When 1L-Bi2Te2Se/1L-HfSSe is calculated with r2SCAN+rVV10 with HSE06 band edges (remark: this method failed a lab check: barrier for holes), the ΔEv (bottom layer relative to the top layer) is -0.498 eV.
When HgGeS (space group Pmn21) is calculated with HSE06 hybrid DFT, the theoretical band gap is 0.00 eV.
We ran r2SCAN meta-GGA on the (110) surface of KCuO2 (potassium cuprate(III)) (space group Cmcm) (terminated by K over 2 O) and found that its E_surf is 0.23 J m⁻².
We ran r2SCAN+rVV10 with HSE06 band edges on t-ZrO2 (101) covered by cubic HfO2 (111) and found that its ΔEv (film relative to the substrate) is 0.70 eV and its ΔEc (film relative to the substrate) is 0.43 eV.
When ScRu4B4 (space group I41/acd) is calculated with r2SCAN meta-GGA, the bulk modulus K is 265 GPa.
We ran r2SCAN+rVV10 on glassy Ge23Sb11Se53S13 (remark: a learned potential made the glass) and found that its density (d) is 4.223 g cm⁻³, its Young's modulus E is 15.921 GPa, its average atomic coordination is 2.590, its average distance between bonded atoms is 2.415 angstrom and its ΔEf is -0.213 eV atom⁻¹.
When Ba3(BO3)2 (space group Pnnm) is calculated with r2SCAN meta-GGA, the 44 component of the elastic stiffness tensor in Voigt notation is 5.6 GPa, the 55 component of the elastic stiffness tensor in Voigt notation is 27.2 GPa and the 66 component of the elastic stiffness tensor in Voigt notation is 30.0 GPa.
We ran r2SCAN+rVV10 on Cr2Se2IBr (space group P3m1) and found that its bulk modulus K is 32 GPa.